r2SCAN with spin–orbit coupling run on anticotunnite Li₂O, holes finished: thermoelectric power (TEP) at 600 K with doping of 1e+18 per cubic centimetre = 792 μV/K, thermoelectric power (TEP) at 600 K with doping of 1e+19 per cubic centimetre = 594 μV/K, thermoelectric power (TEP) at 600 K with doping of 1e+20 per cubic centimetre = 397 μV/K, thermoelectric power (TEP) at 600 K with doping of 1e+21 per cubic centimetre = 211 μV/K
r2SCAN with spin–orbit coupling run on hexagonal Rb₃Bi (space group P6₃/mmc, No. 194), electrons (remark: The undoped crystal's own electrons and holes change the coefficient by 10 μV/K or more up to 10¹⁸ per cm³ at 300 K, up to 10¹⁹ at 600 K and up to 10¹⁹ at 900 K, and the second set's often at heavier doping and lower temperature too. Those values hang on the overlap, and on giving electrons and holes the same relaxation time. r2SCAN can close a real gap. HSE06 gives these bands no gap) finished: thermoelectric power (TEP) at 600 K with doping of 1e+18 per cubic centimetre = -70 μV/K, thermoelectric power (TEP) at 600 K with doping of 1e+19 per cubic centimetre = -71 μV/K, thermoelectric power (TEP) at 600 K with doping of 1e+20 per cubic centimetre = -51 μV/K
HSE06 with spin–orbit coupling run on Ba2 Ga1 O6 Ta1 (space group Fm-3m, No. 225), holes finished: thermoelectric power (TEP) at 600 K with doping of 1e+18 per cubic centimetre = 816 μV/K, thermoelectric power (TEP) at 600 K with doping of 1e+19 per cubic centimetre = 618 μV/K, thermoelectric power (TEP) at 600 K with doping of 1e+20 per cubic centimetre = 420 μV/K, thermoelectric power (TEP) at 600 K with doping of 1e+21 per cubic centimetre = 225 μV/K
HSE06 with spin–orbit coupling run on C₁₈H₂₆K₂N₂O₄S₄ (space group P-1, No. 2), holes (remark: The holes are so heavy that they may hop rather than move in bands, which the calculation assumes) finished: thermoelectric power (TEP) at 600 K with doping of 1e+18 per cubic centimetre = 733 μV/K, thermoelectric power (TEP) at 600 K with doping of 1e+19 per cubic centimetre = 535 μV/K, thermoelectric power (TEP) at 600 K with doping of 1e+20 per cubic centimetre = 336 μV/K, thermoelectric power (TEP) at 600 K with doping of 1e+21 per cubic centimetre = 135 μV/K